First-principles data

At the r²SCAN level, CaNi4Si4 (space group I4/m) shows a volume of the unit cell (18 atoms) of 260.8 Å³ and a volume per atom of 14.49 Å³.

According to HSE, Ce₂N₂Se (space group P3̄m1, no. 164) has a volume of the unit cell of 91.10 Å³, a number of formula units Z of 1 and a volume per atom of 18.22 Å³.

According to GGA-PBEsol, KRbSnCl₆ (space group P3m1, no. 156) has a volume of the unit cell (9 atoms) of 258.7 Å³.

At the r2SCAN+rVV10 level, K2PdI4 (space group P4/mmm) shows a volume of the unit cell of 283.6 Å³ and a number of atoms in the cell of 7.

According to MACE-MPA-0 (machine-learned potential), Li₆CSe (space group P6̄m2, no. 187) has a volume of the unit cell of 104.1 Å³ and a number of atoms in the cell of 8.

According to r2SCAN+rVV10+SOC, In₄AlN₅ (space group R3m, no. 160) has a volume of the unit cell (hexagonal axes) of 432.8 Å³ and a number of formula units Z of 3.

At the PET-OMAD-S+D3(BJ) (machine-learned potential) level, Hf₂SSe₃ (space group Pmn2₁, no. 31) shows a volume of the unit cell (12 atoms) of 268.0 Å³ and a volume per atom of 22.34 Å³.

According to PET-OMat-S (machine-learned potential), Pt₄CuAgGa₂ (space group Cmmm, no. 65) has a volume of the unit cell of 241.2 Å³ and a number of formula units Z of 2.

At the r2SCAN+rVV10 level, Ge₁₁Se₂₀F₄ (space group P4̄, no. 81) shows a volume of the unit cell (Z = 1) of 886.9 Å³ and a volume per atom of 25.34 Å³.

At the MACE-MPA-0 (machine-learned potential) level, Y₄Ti₄Si₃Ge (space group I4mm, no. 107) shows a volume of the unit cell of 490.6 Å³ and a number of formula units Z of 2.

According to r²SCAN, SrCu₂Te₂ (space group I4/mmm, no. 139) has a volume of the unit cell (10 atoms) of 244.4 Å³.

At the PET-OMAD-S (machine-learned potential) level, Pb₃S₂Se (space group Cm, no. 8) (remark: doubtful) shows a volume of the unit cell (12 atoms) of 319.7 Å³.

According to r²SCAN, Ag4TeSe5 (space group I4/m) has a volume of the unit cell (20 atoms) of 437.2 Å³.

According to r2SCAN+rVV10, Ba2AuO3 (space group C2/m) has a volume of the unit cell (Z = 4) of 441.6 Å³.

According to r2SCAN+SOC, BaCaO₂ (space group P4/mmm, no. 123) has a volume of the unit cell of 72.21 Å³ and a number of formula units Z of 1.

At the r²SCAN level, CaBi₄O₈ (space group P1̄, no. 2) shows a volume of the unit cell of 217.8 Å³, a number of formula units Z of 1 and a volume per atom of 16.75 Å³.

According to GGA-PBEsol, Ce₃In₂ (space group Immm, no. 71) has a volume of the unit cell of 270.5 Å³ and a number of atoms in the cell of 10.

At the r²SCAN level, ZnAlAsS (space group R3m, no. 160) shows a volume of the unit cell (hexagonal axes, 12 atoms) of 255.0 Å³ and a volume per atom of 21.25 Å³.

At the PET-OMat-S (machine-learned potential) level, yttrium(III) sulfide (space group C2/c, no. 15) shows a volume of the unit cell (20 atoms) of 518.3 Å³.

According to PET-OMAD-S (machine-learned potential), CdPbTe₂ (space group P4/mmm, no. 123) has a volume of the unit cell (4 atoms) of 121.3 Å³ and a volume per atom of 30.32 Å³.

At the vdW-DF3-opt1 level, Zr₃S₃SeTe₂ (space group P31m, no. 157) shows a volume of the unit cell of 227.3 Å³ and a number of formula units Z of 1.

According to r²SCAN, Ti₈Fe₈Co₁₅ (space group F4̄3m, no. 216) has a volume of the unit cell of 1557 Å³, a number of formula units Z of 4 and a volume per atom of 12.56 Å³.

According to GGA-PBE, MgSnO₂ (space group Imma, no. 74) has a volume of the unit cell of 288.9 Å³, a number of atoms in the cell of 16 and a volume per atom of 18.06 Å³.

According to GGA-PBEsol, In₂Pb (space group P3̄m1, no. 164) has a volume of the unit cell of 81.84 Å³ and a number of formula units Z of 1.